compound  symmetry  method  magnetization M [μB per atom]
monoclinic Tl2RuF6  C2/m  r²SCAN  0.00
tetragonal MgAs4  P4_12_12  r²SCAN  0.00